Simulation summary

DD-r2SCANH predicts that Cs2KMoCl6 in Fm-3m has a calculated band gap of 5.95 eV. r2SCAN shifted to the HSE06 gap gives TlGeClF6 in P1 a long-wavelength index of refraction of 1.74, a high-frequency dielectric constant of 3.03, a real refractive index (589 nm) of 1.81, a double refraction at long wavelengths of 0.287, a double refraction for 589 nm light of 0.357 and an Abbe value of 13. r2SCAN predicts that Am2O2Se in No. 164 has a 6d-projected local density of states at the Fermi level per eV per americium atom of 0.069, a 5f-projected local density of states at the Fermi level per eV per americium atom of 1.07, a 2p-projected local density of states at the Fermi level per eV per oxygen atom of 0.12 and a 4p-projected local density of states at the Fermi level per eV per selenium atom of 0.21. r2SCAN with HSE06 band edges gives a La-on-Ba substitution in double perovskite Ba2MgWO6 in No. 225 (remark: further charges may be stable) a free-to-bound emission linewidth at 300 K (hole capture in charge state 0) of 0.66 eV. r2SCAN+rVV10 predicts that RbZnO in Immm has an electron effective mass along [010] of 0.44 m₀ and an electron effective mass along a of 9.3 m₀. r2SCAN gives ordered Hf0.5Ti0.5Rh in No. 225 an electronic density of states N(E_F) with SO coupling of 1.13 per eV per atom and an E_coh (SOC) of 6.10 eV atom⁻¹. r2SCAN predicts that Li2ZnCl4 in No. 227 has a Pugh's ductility index (B/G) of 2.05, a P-wave velocity V_P of 4.72 km/s, a sound velocity v_T (shear mode) of 2.56 km/s, an average sound velocity of 2.86 km/s, a Debye temperature (Θ_D) of 316 K and a glass limit of κ_lat of 0.75 W/(m K). r2SCAN predicts that La4PrN5 in No. 71 has a nearest-neighbour bond length d(Pr–N) of 2.63 Å and a nearest-neighbour bond length d(La–N) of 2.64 Å. r2SCAN gives the random-alloy phase of GdLaCuO4 in No. 139 a volume per atom of 13.6 A^3/atom. r2SCAN gives Zr2Pd3Cd in No. 123 a G-modulus of 29 GPa and a modulus of elasticity of 82 GPa. r2SCAN predicts that Sc2Ni2In in No. 127 has a λ_ep of 0.28, a share of the total EPC constant due to the three lowest-frequency phonon branches of 14 %, a superconducting transition temperature of 0.00 K, a T_c^aniso of 0.00 K, an electronic heat capacity coefficient renormalised by electron-phonon coupling of 6.9 mJ/(K² mol of formula units) and a density of states at the Fermi level for both spins of 0.46 per eV per atom. HSE06 gives Ag2GaAlS4 in I-4 a calculated minimum direct energy gap of 2.71 eV. r2SCAN+rVV10 predicts that CsN2H5S2O6 in No. 19 has an in-plane electron effective mass of 0.52 m₀, a density-of-states mass of conduction electrons of 0.55 m₀, an effective density of states in the conduction band at 300 K of 1e+19 cm^-3, a splitting between the lowest and second-lowest conduction bands of 0.01 eV, an effective mass of a hole (m*_h) of 9.2 m₀ and a hole effective mass parallel to the layers of 6.2 m₀. r2SCAN+rVV10 gives Cu2InS3 in No. 43 a mass density of 4.79 g/cc, a decomposition energy (negative if stable) of -5 meV per atom, a cohesive energy E_c of 3.89 eV atom⁻¹ and an electronic DOS g(E_F) of 0.44 per eV per atom. optB88-vdW gives Li substituting for Ta (site 2 of 2) in 4Hb-TaS2 in P63/mmc (1 in 12) (remark: doubtful: it includes the strain energy of another functional's geometry) a ΔE_sub of 2.32 eV. DD-r2SCANH gives pyrite FeS2 in No. 205 (on the r2SCAN structure) a calculated minimum direct energy gap of 1.57 eV. HSE06 gives N migration by the interstitial mechanism in ZnS in F-43m (zinc-blende, charge +1, unpaired electrons: 2) (remark: If the spin changes on the way, to 0 unpaired electrons, the barrier in r2SCAN could be as low as 1.32 eV; If the spin changes on the way, to 0 unpaired electrons, the barrier in HSE06 could be as low as 1.35 eV; In r2SCAN, in the smaller cell, this record's own spin lies at only 1.59 eV at the highest saddle of the path with 0 unpaired electrons) a migration barrier for 3D percolation of 1.99 eV. r2SCAN predicts that Ag2Ga2GeO6 in No. 12 has a maximum phonon frequency of 705 cm^-1, a highest long-wavelength LO phonon frequency ω_LO of 705 cm^-1, a phonon band center of 356 cm^-1, a θ_D (from mean phonon frequency) of 682 K, a largest phonon band gap of 0 cm^-1 and a zero-point energy correction of 66.1 meV per atom. HSE06 gives NiSi(001) contact to Si(001) with germanium substituted for silicon at the interface (1.12×10¹⁴ per cm²) (remark: the contact is strongly strained; an idealized interface; the same calculation in r2SCAN failed its lab check) a dopant segregation energy (interface minus Si bulk) of -0.08 eV, an E(solute at interface) − E(solute in bulk NiSi) of -0.46 eV and a partitioning energy (bulk NiSi minus bulk Si) of 0.38 eV. r2SCAN+rVV10 with HSE06 band edges predicts that a native Ga interstitial in luzonite-type In0.25Ga0.75As (remark: further charges may be stable) has a number of unpaired electrons (q = +2) of 1 and a number of unpaired electrons (q = +1) of 0.00. r2SCAN predicts that Pd6PtAg in No. 123 has a local magnetic moment on Pt of 0.48 Bohr magnetons. r2SCAN+rVV10 gives Rb2RhBr2Cl4 in No. 139 an E_form of -1.41 eV atom⁻¹. r2SCAN gives ordered YGa0.5Al0.5 in No. 11 an E_form of -0.62 eV atom⁻¹. r2SCAN gives Sr2Cu2IrO5 in I4/mmm an E_form of -1.63 eV atom⁻¹. PBEsol gives Pb2HgSn3Se6 in No. 12 a calculated E_g^dir of 0.348 eV. r2SCAN gives TiNiIrGa in No. 119 a number of electrons in occupied 3d states per Ti atom of 2.9, a titanium 3d band centre (filled states only, Fermi level at zero) of -2.79 eV, a number of electrons in occupied 3d states per Ni atom of 8.8, a nickel 3d band centre (filled states only, Fermi level at zero) of -2.35 eV, a number of electrons in occupied 5d states per Ir atom of 8.0 and an iridium 5d band centre (filled states only, Fermi level at zero) of -3.56 eV. OFR2 predicts that Cd2SnGeP3As in No. 7 (remark: doubtful: it includes the strain energy of another functional's geometry) has an energy relative to the P1 ordering of 45.63 meV per atom. r2SCAN predicts that Sr2Mg2Zn3 in No. 12 has a mean Bader charge on strontium atoms of 1.25 e, a mean Bader charge on magnesium atoms of 1.13 e and a mean Bader charge on zinc atoms of -1.59 e. r2SCAN gives InNbF6 in No. 166 a valence-band separation E_v1 − E_v2 of 2.05 eV. r2SCAN gives Sc3Cu8Ag in No. 156 an interband ε_2 at 0.5 eV of 112, an interband ε_2 at 0.75 eV of 66, an interband ε_2 at 1 eV of 38, an interband ε_2 at 1.25 eV of 25, an interband ε_2 at 1.5 eV of 19 and an interband ε_2 at 2 eV of 15. r2SCAN+rVV10 predicts that Y3Bi2Te in No. 71 has an unscreened plasma frequency of 3.74 eV, a v_F,rms of 7.20 ×10⁵ m/s, a figure of merit ρ_0λ of 25.9 ×10⁻¹⁶ Ω m², a minimum unscreened plasma frequency of 3.53 eV, a largest intraband plasma frequency of 3.89 eV and a ρλ product along the best axis of 24.4 ×10⁻¹⁶ Ω m². HSE06 predicts that interstitial H in Bi4In2S9 in P-3c1 has an ε(+1/-1) − E_v of 1.14 eV and an E_c − ε(+1/-1) of 0.12 eV.